Calculated properties

1. BaFeNiAs2 (space group P4/nmm): r²SCAN total magnetic moment 0.00 μB/formula unit